r²SCAN with HSE06 band edges gives a Mn-for-Zn substitution in GaN₄PZn₂ (No. 82) (site 2a at 0 0 0) a 0–0 transition energy for electron capture starting from charge state +1 of 2.89 eV, a structural relaxation energy after a defect of charge +1 captures an electron of 0.55 eV, an average vibrational quantum for electron capture by a centre of charge +1 of 82 meV, a lower limit of the Huang-Rhys parameter for electron capture at q = +1 of 6.8, a classical electron capture barrier for charge state +1 of 2.47 eV and an E_em (radiative e⁻ capture, initial charge +1) of 2.34 eV.
r²SCAN + spin-orbit coupling predicts that Co₂YZn₁₀ (No. 69) has an orbital moment μ_L of Y for b-axis magnetisation of -0.001 μB, an orbital moment μ_L of Co for b-axis magnetisation of 0.073 μB and a Co orbital moment for magnetization along the a axis of 0.068 μB.
r2SCAN gives a (100) slab of CuGe₂Na₃Sn₂ (No. 59) a γ_surf of 0.33 J/m².
r²SCAN+rVV10 gives Br₃IRb₄ (No. 139) a Rb–Br nearest-neighbor distance of 3.36 Å and a Rb–I nearest-neighbor distance of 3.49 Å.
r2SCAN predicts that BaCoH₈Mg₂ (No. 164) has a reflection dip wavelength λ_dip of 520 nm and a R at the reflectance dip of 4 %.
r²SCAN with HSE06's shift gives a-Te₄₅Sb₃₇Ge₁₈ (remark: a learned potential made the glass; this method failed a lab check: Tauc gap, between like materials) a calculated Tauc-plot optical bandgap of 0.440 eV.
PBEsol+DMFT predicts that HMnOI (Pmc21) (-2% biaxial strain in the (010) plane) has a largest long-lived d-shell local moment in the paramagnetic state of 4.879 μB and a largest unscreened (instantaneous) d-shell local moment of 4.891 μB.
r²SCAN+rVV10 predicts that Cs₄GeSe₄ (No. 137) has a mean atoms-in-molecules (AIM) charge on Cs of 0.78 e, a mean atoms-in-molecules (AIM) charge on Ge of 1.01 e and a mean atoms-in-molecules (AIM) charge on Se of -1.04 e.
r2SCAN gives Sc3TlB (Pm-3m) a resistivity temperature coefficient α at 300 K of 0.40 % per K, an electrical resistivity at 77 K of 12 micro-ohm cm, a lowest 8 nm nanowire resistivity among the three axes at 300 K of 110 micro-ohm cm, a current-weighted electron mean free path at 300 K of 3.0 nm, a Drude relaxation time at 300 K of 7.3 fs and a κ_e (Wiedemann–Franz, 300 K) of 9.1 W m-1 K-1.
r2SCAN gives C₂InPV₄ (No. 187) a V–C nearest-neighbor distance of 2.01 Å, a V–P nearest-neighbor distance of 2.39 Å and a V–In nearest-neighbor distance of 2.92 Å.
LDA gives cubic BaO₃V (+1.5% uniaxial strain along [111]) (remark: doubtful) a largest atomic spin magnetic moment of 0.004 μB.
r²SCAN shifted to the HSE06 gap gives Al₄O₁₅Sc₂Sr₆ (No. 5) an optical absorption edge at 1 μm⁻¹ (direct transitions only) of 6.07 eV, a calculated excess of the optical onset over the energy gap of 0.29 eV, an optical absorption edge at 10 μm⁻¹ (direct transitions only) of 6.52 eV, a direct optical absorption coefficient α at λ = 589 nm of 0.00 per μm and an ideal solar cell efficiency for a 0.5 μm thick absorber with direct absorption only of 0.0 %.